At the HSE06 level, BH6Li2N in R-3 shows a calculated direct gap E_g^dir of 5.67 eV and a calculated E_g^SOC of 5.65 eV.